Simulation summary

Crystal, Symmetry, Method, Result
corundum-type Ti2O3, R-3c, r2SCAN+D4, volume of the unit cell (hexagonal axes) 307.2 Å³; number of atoms in the cell 30
Hf3V3GeSi2, P-62m, PET-OMat-S (machine-learned potential), unit cell volume 147.0 Å³; number of formula units Z 1
ordered PbSe1.5S0.5, Pm, SG4, cell volume V 171.6 Å³; number of atoms in the cell 6
ZnGa2SiN4, I-42m, r2SCAN+rVV10, volume of the unit cell 171.5 Å³; number of formula units Z 2
Bi2Te, P-3m1, GFN1-xTB (tight binding), conventional cell volume (Z = 4) 378.2 Å³
Pb3SnHgS5, R3m, LDA, volume of the conventional unit cell (hexagonal axes) 711.3 Å³; number of formula units Z 3
LuRhSn, P-62m, r2SCAN, unit cell volume (Z = 3) 180.1 Å³; volume per atom 20.01 Å³
Li5Ca3MnN6, R3, r2SCAN, "unit cell volume (hexagonal axes, 45 atoms) 525.6 Å³"
TaNbVRh, P4mm, r2SCAN, volume of the conventional unit cell 62.80 Å³; number of formula units Z 1; volume per atom 15.70 Å³
MgTiCoIr, F-43m, r2SCAN, unit-cell volume (Z = 4) 223.7 Å³
Cu2ZnCdGa2S6, P1, PBEsol, volume of the unit cell (12 atoms) 232.8 Å³
MgY2Sc, P4/mmm, PBEsol, conventional cell volume (4 atoms) 108.5 Å³; volume per atom 27.12 Å³